DFT results

| Formula | Symmetry | Method | Result |
|---|---|---|---|
| La4O4(O2)3 | C2/m | r²SCAN | conventional cell volume (Z = 2) 468.7 Å³ |
| AgCu₂VSe₄ | P-42m | r2SCAN+rVV10 | unit cell volume 185.9 Å³; number of formula units Z 1 |
| TiVCr₂N₄ | P2/m | r²SCAN | conventional cell volume 220.5 Å³; number of formula units Z 3; volume per atom 9.187 Å³ |
| MgHg₅S₅Se | Cm | LDA | conventional cell volume 598.2 Å³; number of atoms in the cell 24 |
| Ti2CuAl | Pmmm | SevenNet-l3i5 (machine-learned potential) | volume of the unit cell 60.53 Å³; number of formula units Z 1 |
| CsTlIn2Cl4 | P2/m | BLYP | volume of the conventional unit cell 313.3 Å³; number of atoms in the cell 8 |
| Ca2Pd4AgSb3 | P-4m2 | PET-OMat-S (machine-learned potential) | unit-cell volume (10 atoms) 223.0 Å³ |
| MgZn₄ | I4/m | GGA-PBEsol | unit cell volume 153.0 Å³; number of formula units Z 2 |
| zinc-blende Sn₀.₅Ge₀.₅ | - | LAK | conventional cell volume (8 atoms) 245.4 Å³; volume per atom 30.67 Å³ |
| Ag₃MnBr₂F₆ | C2/m | r2SCAN+U | volume of the unit cell 400.3 Å³; number of formula units Z 2 |
| Li₄TaNb₃O₁₂ | R3 | GGA-PBEsol | cell volume (hexagonal axes, 60 atoms) 629.7 Å³ |
| Ag₂CdSnSSe₃ | Cm | PET-OMAD-S (machine-learned potential) | conventional cell volume 420.2 Å³; number of formula units Z 2 |
| Ag₂BeGeS₄ | I-42m | r2SCAN+rVV10 | unit cell volume (16 atoms) 311.5 Å³ |
| Hf2SSe3 | P3m1 | PBE+D3(BJ) | unit cell volume (6 atoms) 141.2 Å³ |
| CaLaAuSSe2 | Cmcm | GAM | cell volume 637.6 Å³; number of atoms in the cell 24; volume per atom 26.57 Å³ |
| Sr2CuO2Cl2 | I4/mmm | PBE0 | unit-cell volume 250.3 Å³; number of formula units Z 2; volume per atom 17.88 Å³ |
| beta-gallium oxide | - | PET-OMat-S+D3(BJ) (machine-learned potential) | conventional cell volume (20 atoms) 216.0 Å³ |
| LaTaPO | P4/nmm | MACE-MPA-0 (machine-learned potential) | conventional cell volume (8 atoms) 148.9 Å³ |
| B₂NAs | R3m | MS0 | cell volume (hexagonal axes) 234.4 Å³; number of formula units Z 6; volume per atom 9.768 Å³ |
| RbSnBi | I-42d | r²SCAN | cell volume (Z = 16) 1899 Å³ |
| Ga3InB2N6 | P3m1 | rev-vdW-DF2 | cell volume (12 atoms) 133.8 Å³ |
| Ba₂FeAuN | P4/mmm | r2SCAN+rVV10 | unit cell volume 122.6 Å³; number of formula units Z 1 |
| AgNiAsI | R3m | GGA-PBE | unit cell volume (hexagonal axes, 12 atoms) 268.7 Å³; volume per atom 22.39 Å³ |
| Mg₃Pd₄Ga₂ | P-3m1 | GGA-PBEsol | unit-cell volume (Z = 1) 137.1 Å³ |
| InAlGa₂P₄ | Pmm2 | GFN1-xTB (tight binding) | volume of the unit cell 182.9 Å³; number of formula units Z 1; volume per atom 22.86 Å³ |
| BiSc₂SbSe₂Te₄ | Pm | GGA-PBE | volume of the unit cell 325.1 Å³; number of formula units Z 1 |
| Mg2IrCu3 | R-3m | PET-MAD-S 1.6 (machine-learned potential) | unit-cell volume (hexagonal axes) 259.5 Å³; number of formula units Z 3 |
| LaBiCrO₆ | Cc | r2SCAN+U | unit cell volume (Z = 4) 504.7 Å³; volume per atom 14.02 Å³ |
| CuCrSnSe₄ | Imma | GGA-PBEsol | cell volume V (Z = 4) 600.9 Å³ |
| LiZnSnSbO₆ | R3 | r2SCAN+rVV10 | unit cell volume (hexagonal axes) 321.9 Å³; number of formula units Z 3; volume per atom 10.73 Å³ |
| Li₂InAlTe₄ | I-4 | r²SCAN | unit cell volume 508.1 Å³; number of formula units Z 2; volume per atom 31.76 Å³ |
| Nb₁₀V | C2/m | r²SCAN | cell volume (22 atoms) 387.5 Å³; volume per atom 17.61 Å³ |